Simulation summary

monoclinic Hf-Zr-Ni-Sn compound HfZrNi₂Sn₂ in No. 6 was studied in DFT (r2SCAN), where its ΔE_hull equals 0.0 meV per atom, its cohesive energy Ec equals 5.36 eV atom⁻¹, its crystallographic density Dx equals 9.16 g/cm³ and its spin-orbit-corrected formation energy per atom equals -0.717 eV atom⁻¹.
monoclinic RbTl₂F₈ (rubidium thallium fluoride) in No. 12 was studied in DFT (r2SCAN), where its ΔE_hull equals 6 meV per atom, its cohesive energy Ec equals 3.13 eV atom⁻¹, its crystallographic density Dx equals 6.69 g/cm³ and its spin-orbit-corrected formation energy per atom equals -2.024 eV atom⁻¹.